Calculated properties

HSE06 hybrid DFT predicts that rhombohedral Li₂TcBr₆ (R-3) has a calculated band gap of 2.73 eV. r2SCAN+U predicts that K2UBr4F2 (C2/m) has an atomic volume of 29.6 Å^3/atom. r2SCAN+rVV10 with HSE06 band edges gives V on Bi's site in orthorhombic Bi2Se3 (Pnma) (site 4c at 0.34 0.25 0.96, in the growth that favours it most) an energy of formation for net charge +2 with the electron chemical potential at the VBM of 0.21 eV, an energy of formation for net charge +1 with the electron chemical potential at the VBM of 0.60 eV, an energy of formation for net charge 0 with the electron chemical potential at the VBM of 1.20 eV and an energy of formation for net charge -1 with the electron chemical potential at the VBM of 2.16 eV. r2SCAN+rVV10 predicts that tetragonal RbMnP (P4/nmm) has a d ln μ/d ln V of the magnetic moment μ of 0.18 and a hydrostatic bulk modulus of 27.1 GPa.